Computed values

Q: What does r2SCAN meta-GGA give for MgHfMn2 (P3)?
A: The unit cell volume is 1251 Å³ and the number of atoms in the cell is 72.

Q: What does r2SCAN+rVV10 give for trigonal caesium bismuth bromide?
A: The unit cell volume (Z = 1) is 529.1 Å³.

Q: What does DFT (PBEsol) give for Co3Al5 (Pm)?
A: The unit cell volume (Z = 1) is 100.5 Å³.

Task: estimate the r2SCAN meta-GGA result for LaNiRhSnAs (P4/nmm).
Answer: unit cell volume 194.6 Å³, number of formula units Z 2 and volume per atom 19.46 Å³

Q: What does r2SCAN meta-GGA give for Ca8Zn6CdIn (Cmmm)?
A: The unit cell volume (Z = 2) is 813.4 Å³.

Task: estimate the r2SCAN meta-GGA result for Y2Co5B4 (Fmmm).
Answer: unit cell volume 491.9 Å³ and number of formula units Z 4

Q: What does r2SCAN+D3(BJ)-ATM+SOC give for MgScCu2Ag2 (Imm2)?
A: The unit cell volume (Z = 2) is 198.0 Å³.

Q: What does r2SCAN+SOC give for LaYGaGe (C2)?
A: The unit cell volume (Z = 2) is 203.6 Å³.

Task: estimate the mBEEF result for Ti2TaZrN4 (I4/mmm).
Answer: unit cell volume (Z = 2) 166.2 Å³ and volume per atom 10.39 Å³

Q: What does DFT (PBEsol) give for Np (P4/nmm)?
A: The unit cell volume (4 atoms) is 70.73 Å³.

Q: What does MACE-MPA-0 (machine-learned potential) give for In2BAs3 (P3m1)?
A: The unit cell volume (6 atoms) is 147.2 Å³.

Task: estimate the DFT (PBEsol) result for Na2Ta2Se3S (P3m1).
Answer: unit cell volume 153.7 Å³ and number of formula units Z 1

Q: What does LDA+U give for AuCuIn2O4 (P-6m2)?
A: The unit cell volume (8 atoms) is 109.6 Å³.

Q: What does GFN1-xTB (tight binding) give for In2GaP2As (I-4m2)?
A: The unit cell volume is 302.2 Å³, the number of formula units Z is 2 and the volume per atom is 25.19 Å³.

Task: estimate the r2SCAN meta-GGA result for skutterudite PrRu4P12.
Answer: unit cell volume 527.3 Å³ and number of formula units Z 2

Q: What does DFT (PBEsol) give for WNbC2 (P31m)?
A: The unit cell volume (Z = 3) is 137.1 Å³.